First-principles data

| formula | symmetry | theory | result |
|---|---|---|---|
| InGa4AsSb4 | Imm2 | PBEsol | B0 52 GPa |
| niobium(110)/nickel disilicide (110) interface | - | r²SCAN+rVV10 | vertical distance across the interface 2.05 angstrom |
| CoReRhSi | F-43m, #216 | r2SCAN | calculated density 11.73 g/cm^3; mean NN distance 2.586 angstrom; a-axis length 5.972 angstrom; mean bond length between the Re site and its 8 nearest neighbours 2.586 angstrom |
| Mo₈Nb | I4/mmm, #139 | r2SCAN | σ_abs/V for a small spherical nanoparticle in water at λ = 400–700 nm 9.4 μm²/μm³; σ_abs/V for a small spherical nanoparticle in water at λ = 700–1350 nm 4.1 μm²/μm³ |